Computed values

Within PET-OMat-S (machine-learned potential), rhombohedral Cr1 In1 O3 (R3c, rhombohedral) is found to have a cell volume V (hexagonal axes) of 346.4 Å³ and a number of atoms in the cell of 30.